r2SCAN run on Ag2Al (No. 8) finished: hyperbolic spectral bandwidth Δ(ħω) = 0.00 eV, average imaginary part of the interband relative permittivity (800–2500 nm) = 36
r2SCAN run on Ca2Ag2Zn15 (R-3m) finished: hyperbolic spectral bandwidth Δ(ħω) = 0.00 eV, average imaginary part of the interband relative permittivity (800–2500 nm) = 56
r2SCAN run on MgRhPtSn (No. 119) finished: hyperbolic spectral bandwidth Δ(ħω) = 0.00 eV, average imaginary part of the interband relative permittivity (800–2500 nm) = 18
r2SCAN run on La2Rh3ZnGe4 (No. 115) finished: hyperbolic spectral bandwidth Δ(ħω) = 0.00 eV, average imaginary part of the interband relative permittivity (800–2500 nm) = 36
r2SCAN run on Nb6RhZn (No. 139) finished: hyperbolic spectral bandwidth Δ(ħω) = 0.00 eV, average imaginary part of the interband relative permittivity (800–2500 nm) = 64
r2SCAN run on MgAg3Al2 (No. 194) finished: hyperbolic spectral bandwidth Δ(ħω) = 0.00 eV, average imaginary part of the interband relative permittivity (800–2500 nm) = 47
r2SCAN run on ScNiSn3 (Cmmm) finished: hyperbolic spectral bandwidth Δ(ħω) = 0.00 eV, average imaginary part of the interband relative permittivity (800–2500 nm) = 31
r2SCAN run on Y5GaS4 (No. 87) finished: hyperbolic spectral bandwidth Δ(ħω) = 0.00 eV, average imaginary part of the interband relative permittivity (800–2500 nm) = 14
r2SCAN run on NiGe4 (No. 139) finished: hyperbolic spectral bandwidth Δ(ħω) = 0.00 eV, average imaginary part of the interband relative permittivity (800–2500 nm) = 50
r2SCAN run on YPdSn3 (No. 107) finished: hyperbolic spectral bandwidth Δ(ħω) = 0.00 eV, average imaginary part of the interband relative permittivity (800–2500 nm) = 43
r2SCAN run on CaAu4Zn6 (No. 187) finished: hyperbolic spectral bandwidth Δ(ħω) = 0.00 eV, average imaginary part of the interband relative permittivity (800–2500 nm) = 62
r2SCAN run on PdInSn (No. 69) finished: hyperbolic spectral bandwidth Δ(ħω) = 0.00 eV, average imaginary part of the interband relative permittivity (800–2500 nm) = 41
r2SCAN run on Ba3Cu2Ga9 (No. 71) finished: hyperbolic spectral bandwidth Δ(ħω) = 0.00 eV, average imaginary part of the interband relative permittivity (800–2500 nm) = 38
r2SCAN run on Ag5Al6 (C2/m) finished: hyperbolic spectral bandwidth Δ(ħω) = 0.00 eV, average imaginary part of the interband relative permittivity (800–2500 nm) = 76
r2SCAN run on Y6Ni2Cu (Immm) finished: hyperbolic spectral bandwidth Δ(ħω) = 0.00 eV, average imaginary part of the interband relative permittivity (800–2500 nm) = 39
r2SCAN run on PtAu3 (C2/m) finished: hyperbolic spectral bandwidth Δ(ħω) = 0.00 eV, average imaginary part of the interband relative permittivity (800–2500 nm) = 22
r2SCAN run on Sc2RuAg (No. 123) finished: hyperbolic spectral bandwidth Δ(ħω) = 0.00 eV, average imaginary part of the interband relative permittivity (800–2500 nm) = 25
r2SCAN run on Mg2Ni3Ga (No. 194) finished: hyperbolic spectral bandwidth Δ(ħω) = 0.00 eV, average imaginary part of the interband relative permittivity (800–2500 nm) = 42
r2SCAN run on Ba2Ni4Ga3Si (No. 115) finished: hyperbolic spectral bandwidth Δ(ħω) = 0.00 eV, average imaginary part of the interband relative permittivity (800–2500 nm) = 29
r²SCAN+rVV10 run on Y6Sn2SbTe3 (No. 12) finished: hyperbolic spectral bandwidth Δ(ħω) = 0.00 eV, average imaginary part of the interband relative permittivity (800–2500 nm) = 7.0
r2SCAN run on CaPd6Zn5 (No. 65) finished: hyperbolic spectral bandwidth Δ(ħω) = 0.00 eV, average imaginary part of the interband relative permittivity (800–2500 nm) = 31
r2SCAN run on NiGe2 (nickel digermanide) (No. 12) finished: hyperbolic spectral bandwidth Δ(ħω) = 0.00 eV, average imaginary part of the interband relative permittivity (800–2500 nm) = 38
r2SCAN run on SrCaZnGa (No. 38) finished: hyperbolic spectral bandwidth Δ(ħω) = 0.00 eV, average imaginary part of the interband relative permittivity (800–2500 nm) = 30
r2SCAN run on SrMgIn (No. 62) finished: hyperbolic spectral bandwidth Δ(ħω) = 0.00 eV, average imaginary part of the interband relative permittivity (800–2500 nm) = 27